At the r²SCAN+rVV10 level, amorphous Sc2O3-doped La2O3 (24 mol% Sc2O3) (remark: a learned potential made the glass) shows a mean Born charge (La) of 4.09 e, a mean Born charge (O) of -2.64 e and a mean Born charge (Sc) of 3.58 e.